{"formula": "Mo (110) deposited on VSi-terminated V3Si (001)", "xc": "r²SCAN+rVV10", "interface separation energy [J m-2]": 5.18, "work of adhesion Wad (at most 2γ_metal) [J m-2]": 5.18, "θc [°]": 58, "film–substrate separation [Å]": 2.12}
{"formula": "RaCuCmS3", "sg": "Cmcm, orthorhombic", "xc": "r²SCAN+rVV10", "computed fundamental gap including spin–orbit effects [eV]": 1.45}
{"formula": "CsRhS2", "sg": "R-3m", "xc": "SOGGA", "remark": "doubtful: it includes the strain energy of another functional's geometry", "formation energy [eV/atom]": -0.75}
{"formula": "Mn2ZnN", "sg": "Cmcm", "case": "u: 6.8, double counting: fixed, bands: pbesol, kelvin: 600", "xc": "PBEsol+DMFT at 600 K with U = 6.8 eV and a fixed double counting", "magnetic-ion character at the poorer band edge in DMFT, set to 0 if gapless or if a wide band determines the gap [%]": 0.00}
{"formula": "Al2O3 with an Ag overlayer", "xc": "r²SCAN with HSE06 band edges", "remark": "a learned potential made the glass; doubtful", "hole injection barrier [eV]": 4.265}
{"formula": "TiNbSbO6", "sg": "P-1, triclinic", "xc": "r²SCAN", "elastic shear modulus [GPa]": 63, "tensile modulus [GPa]": 159}
{"formula": "Ag3GaI4", "sg": "P63/mmc", "xc": "r²SCAN+rVV10", "computed bandgap energy [eV]": 1.74}
{"formula": "stannite Cu2CdSnTe4", "xc": "r²SCAN+rVV10", "remark": "may be too low, without LO-TO splitting", "max. phonon frequency [cm^-1]": 196}
{"formula": "GaO", "sg": "Immm", "xc": "GW (G0W0@r²SCAN)", "computed bandgap energy [eV]": 3.70}
{"formula": "Ag2HgGeTe4", "sg": "I-4, tetragonal", "case": "conduction electrons", "xc": "HSE06 + SOC", "Seebeck coefficient (1e+18 cm⁻³ doping, 900 K) [μV/K]": -171, "Seebeck coefficient (1e+19 cm⁻³ doping, 900 K) [μV/K]": -193, "Seebeck coefficient (1e+20 cm⁻³ doping, 900 K) [μV/K]": -142}
{"formula": "ThOS", "sg": "P4/nmm", "xc": "HSE06 + SOC", "900 K conductivity-to-relaxation-time ratio (undoped) [×10¹⁸ per Ω m s]": 3.3e-05}
{"formula": "Ir2FeGa", "sg": "I4/mmm, tetragonal", "xc": "r²SCAN", "ε2 at 0.5 eV excluding the intraband (Drude) term": 13, "ε2 at 0.75 eV excluding the intraband (Drude) term": 12, "ε2 at 1 eV excluding the intraband (Drude) term": 13, "ε2 at 1.25 eV excluding the intraband (Drude) term": 15, "ε2 at 1.5 eV excluding the intraband (Drude) term": 16, "ε2 at 2 eV excluding the intraband (Drude) term": 26}
{"formula": "β-tungsten disilicide (10-11) surface", "case": "outermost layer a half layer of Si, subsurface Si", "xc": "r²SCAN", "γ_surf [J m-2]": 2.04}
{"formula": "double perovskite NaBa2IO6", "case": "p-type transport", "xc": "r²SCAN + SOC", "Seebeck coefficient (1e+18 cm⁻³ doping, 300 K) [μV/K]": 769, "Seebeck coefficient (1e+19 cm⁻³ doping, 300 K) [μV/K]": 570, "Seebeck coefficient (1e+20 cm⁻³ doping, 300 K) [μV/K]": 373, "Seebeck coefficient (1e+21 cm⁻³ doping, 300 K) [μV/K]": 182}
{"formula": "HfPtPdCu", "sg": "I-4m2, tetragonal", "xc": "GGA-PBEsol", "mean atomic volume [Å³ per atom]": 15.1}
{"formula": "Cs2PbCl6 (111) (Fm-3m) on Cs2SnCl6 (111) (Fm-3m)", "xc": "r²SCAN+rVV10", "work of separation per unit area [J m-2]": 0.321, "shortest nearest-neighbour distance across the interface [Å]": 3.65, "interface dipole barrier [eV]": 0.0408}
{"formula": "lithium dihydrogen phosphite", "sg": "Pna21, orthorhombic", "xc": "r²SCAN", "remark": "signs depend on the cell's orientation", "piezoelectric constant e15 [C/m2]": -0.06, "piezoelectric constant e24 [C/m2]": -0.03, "piezoelectric constant e31 [C/m2]": -0.12, "piezoelectric constant e32 [C/m2]": -0.18, "piezoelectric constant e33 [C/m2]": 0.06}
{"formula": "copper nickel tin sulfide", "sg": "C2, monoclinic", "xc": "r²SCAN", "dNN(Ni–S) [Å]": 2.26, "dNN(Cu–S) [Å]": 2.28, "dNN(Sn–S) [Å]": 2.45}
{"formula": "Ta6Pd7", "sg": "R-3m, rhombohedral", "case": "constrained to the Ta6Ni7 lattice", "xc": "r²SCAN", "average nearest-neighbor distance [Å]": 2.513, "first-shell ⟨d⟩ at the Pd site [Å]": 2.620}
{"formula": "In3S4 (1 1 1) surface", "sg": "Fd-3m, cubic", "case": "outermost layer a half layer of In, subsurface In and 3 S", "xc": "r²SCAN", "γ_surf [J m-2]": 0.03}
{"formula": "Pd3Te8", "sg": "R-3, rhombohedral", "case": "under uniaxial strain of +2.4% in the [0001] direction, other dimensions fixed", "xc": "r²SCAN", "density of electronic states g(E) within roughly 0.4 eV on either side of the Fermi level [states/eV per atom]": 0.524, "E(ε) − E(0) [meV per atom]": 4.947, "axial stress under uniaxial loading (tensile positive) [GPa]": 2.451}
{"formula": "GeNTe (1 1 -1) surface", "sg": "C2/m, monoclinic", "case": "outermost layer Te, subsurface Ge, from the bulk band edges", "xc": "HSE06", "surface ionization potential (IP) [eV]": 4.57}
{"formula": "Y4SiI5", "sg": "C2/m, monoclinic", "xc": "r²SCAN+rVV10", "free-carrier plasma frequency [eV]": 1.88, "vF,rms [×10⁵ m/s]": 3.50, "ρ0 × λ [×10⁻¹⁶ Ω m²]": 53.1, "min. plasma freq. [eV]": 0.76, "maximum plasma frequency [eV]": 3.02, "figure of merit ρλ along the optimal transport axis [×10⁻¹⁶ Ω m²]": 21.9}
{"formula": "AuBiTe2", "sg": "R-3m, rhombohedral", "case": "constrained to the InBiTe2 lattice", "xc": "PET-MAD-S 1.6 (machine-learned potential)", "lowest Γ-point phonon frequency excluding acoustic modes (imaginary reported as negative) [cm^-1]": -46.10}